First-principles data

cubic perovskite strontium cobaltite, (211) facet
functional: r2SCAN
surface energy γ: 0.9 J m-2